Simulation summary

Calculations on ClCs4I4K [Immm] with PBEsol yield a volume of the conventional unit cell of 1014 Å³, a number of atoms in the cell of 20 and a volume per atom of 50.68 Å³.

With BLYP, we obtain for AgPd(IO3)3 [P-1] (remark: it relaxed far from the starting structure) a volume of the conventional unit cell of 545.2 Å³ and a number of atoms in the cell of 28.